First-principles data

CuNi5Sb2 [No. 166] by r2SCAN => cell volume V (hexagonal axes) 307.1 Å³, number of formula units Z 3
WCd3N4 [No. 121] by PBEsol => unit-cell volume (Z = 2) 239.8 Å³
O [C2/m] by BEEF-vdW => cell volume V 213.2 Å³, number of atoms in the cell 16
Nb5Zr [No. 65] by SevenNet-0 (machine-learned potential) => unit cell volume 227.8 Å³, number of formula units Z 2, volume per atom 18.98 Å³
Co2CdO3 [No. 156] by MACE-MPA-0 (machine-learned potential) (remark: not the ground state) => unit cell volume 81.78 Å³, number of formula units Z 1
Ge2Sn4Se5Te [No. 156] by PBEsol => unit cell volume 305.8 Å³, number of formula units Z 1
BiTiSr2S6 [No. 148] by PBEsol => unit cell volume (hexagonal axes) 715.5 Å³, number of atoms in the cell 30
Ga3InSbP3 [No. 160] by MACE-MPA-0 (machine-learned potential) => unit cell volume (hexagonal axes, 24 atoms) 585.6 Å³
ilmenite AgSbO3 [R-3] by r2SCAN => unit cell volume (hexagonal axes) 414.3 Å³, number of atoms in the cell 30
SnLi2F6 [No. 162] by PBEsol => unit cell volume 97.01 Å³, number of formula units Z 1
AgLa2Sr [No. 99] by r2SCAN => unit cell volume 140.4 Å³, number of atoms in the cell 4, volume per atom 35.10 Å³
Cr3K2F9 [No. 8] by r²SCAN+U => unit cell volume (Z = 2) 399.3 Å³
Pd3PtAs8 [P21] by r²SCAN+rVV10 => cell volume 439.2 Å³, number of formula units Z 2
Ag8Pd4Ca [No. 139] by r2SCAN => unit-cell volume 469.0 Å³, number of formula units Z 2, volume per atom 18.04 Å³
Sn3SrI8 [No. 166] by r²SCAN+rVV10 => cell volume (hexagonal axes, 36 atoms) 1516 Å³
BaSiO3 [R-3m] by rigid-ion Morse (force field) => volume of the conventional unit cell (hexagonal axes) 554.3 Å³, number of atoms in the cell 45
CdTlBrCl2 [No. 63] by r²SCAN+rVV10 => volume of the unit cell (20 atoms) 584.2 Å³
wurtzite MgTe by PBEsol => volume of the conventional unit cell (Z = 2) 133.5 Å³
Y2LuN3 [No. 71] by PBE => unit cell volume (12 atoms) 172.2 Å³
Rh2Li2C [No. 123] by r2SCAN => cell volume (5 atoms) 63.60 Å³, volume per atom 12.72 Å³
ScC2 [No. 191] by PBEsol => cell volume V (Z = 1) 24.63 Å³
ZnCdMgO3 [No. 156] by r2SCAN => volume of the unit cell (6 atoms) 63.90 Å³, volume per atom 10.65 Å³
Cu3SbTeSe3 [Cm] by PBEsol => unit cell volume (Z = 2) 374.3 Å³
CrSc2CsF10 [No. 51] by PBE+U => unit-cell volume (Z = 2) 419.4 Å³